Q: What does DFT-r2SCAN give for La2SeF4 in R-3m?
A: The Vzz at the La nucleus is 6.46 ×10²¹ V/m², the lanthanum electric field gradient (EFG) asymmetry parameter is 0.00, the magnitude of the La quadrupole coupling constant is 32.2 MHz, the max. NQR freq. (La) is 6.89 MHz, the Vzz at the Se nucleus is -1.07 ×10²¹ V/m² and the selenium electric field gradient (EFG) asymmetry parameter is 0.00.

Task: estimate the DFT-r2SCAN result for SrAg2As2 in I4/mmm.
Answer: Vzz at the As nucleus 21.5 ×10²¹ V/m², arsenic electric field gradient (EFG) asymmetry parameter 0.00, magnitude of the As quadrupole coupling constant 162 MHz and max. NQR freq. (As) 80.9 MHz

Task: estimate the r2SCAN+U result for Ba2MgFe2B2P4O18 in P1.
Answer: Vzz at the Mg nucleus 1.87 ×10²¹ V/m², magnesium electric field gradient (EFG) asymmetry parameter 0.83, magnitude of the Mg quadrupole coupling constant 9.02 MHz and max. NQR freq. (Mg) 2.45 MHz

Q: What does DFT-r2SCAN give for HfMnSi in P-62m?
A: The Vzz at the Hf nucleus is -3.78 ×10²¹ V/m², the hafnium electric field gradient (EFG) asymmetry parameter is 0.68, the magnitude of the Hf quadrupole coupling constant is 308 MHz, the max. NQR freq. (Hf) is 62.8 MHz, the Vzz at the Mn nucleus is 1.51 ×10²¹ V/m² and the manganese electric field gradient (EFG) asymmetry parameter is 0.01.

Task: estimate the DFT-r2SCAN result for Ti6Rh5Cu in Immm.
Answer: Vzz at the Cu nucleus 2.99 ×10²¹ V/m², copper electric field gradient (EFG) asymmetry parameter 0.03, magnitude of the Cu quadrupole coupling constant 15.9 MHz and max. NQR freq. (Cu) 7.95 MHz

Task: estimate the DFT-r2SCAN result for Zr3MnRu4 in P4/mmm.
Answer: Vzz at the Mn nucleus 0.71 ×10²¹ V/m², manganese electric field gradient (EFG) asymmetry parameter 0.48, magnitude of the Mn quadrupole coupling constant 5.67 MHz and max. NQR freq. (Mn) 1.63 MHz

Task: estimate the DFT-r2SCAN result for ScInWO6 in P-31c.
Answer: Vzz at the Sc nucleus 2.03 ×10²¹ V/m², scandium electric field gradient (EFG) asymmetry parameter 0.00, magnitude of the Sc quadrupole coupling constant 10.8 MHz, max. NQR freq. (Sc) 2.32 MHz, Vzz at the In nucleus 0.89 ×10²¹ V/m² and indium electric field gradient (EFG) asymmetry parameter 0.00

Q: What does DFT-r2SCAN give for Sr4Mg3Zn2 in C2/m?
A: The Vzz at the Zn nucleus is 1.20 ×10²¹ V/m², the zinc electric field gradient (EFG) asymmetry parameter is 0.69, the magnitude of the Zn quadrupole coupling constant is 3.53 MHz and the max. NQR freq. (Zn) is 0.984 MHz.

Q: What does DFT-r2SCAN give for Fr2PbF6 in P-3m1?
A: The Vzz at the Fr nucleus is -0.77 ×10²¹ V/m², the francium electric field gradient (EFG) asymmetry parameter is 0.00, the Vzz at the Pb nucleus is 8.01 ×10²¹ V/m², the lead electric field gradient (EFG) asymmetry parameter is 0.00, the Vzz at the F nucleus is 13.2 ×10²¹ V/m² and the fluorine electric field gradient (EFG) asymmetry parameter is 0.05.

Q: What does DFT-r2SCAN give for PdTiTeO6 in P-31c?
A: The Vzz at the O nucleus is 9.67 ×10²¹ V/m², the oxygen electric field gradient (EFG) asymmetry parameter is 0.74, the magnitude of the O quadrupole coupling constant is 5.99 MHz and the max. NQR freq. (O) is 1.65 MHz.

Task: estimate the r2SCAN+U result for Li2CrV3O8 in C2/c.
Answer: Vzz at the Li nucleus 0.046 ×10²¹ V/m², lithium electric field gradient (EFG) asymmetry parameter 0.71, magnitude of the Li quadrupole coupling constant 0.044 MHz, max. NQR freq. (Li) 0.024 MHz, Vzz at the Cr nucleus 1.27 ×10²¹ V/m² and chromium electric field gradient (EFG) asymmetry parameter 0.94

Q: What does DFT-r2SCAN give for Ca2ScTaO6 in P21/m?
A: The Vzz at the Sc nucleus is -5.17 ×10²¹ V/m², the scandium electric field gradient (EFG) asymmetry parameter is 0.14, the magnitude of the Sc quadrupole coupling constant is 27.5 MHz, the max. NQR freq. (Sc) is 5.89 MHz, the Vzz at the Ta nucleus is 26.6 ×10²¹ V/m² and the tantalum electric field gradient (EFG) asymmetry parameter is 0.16.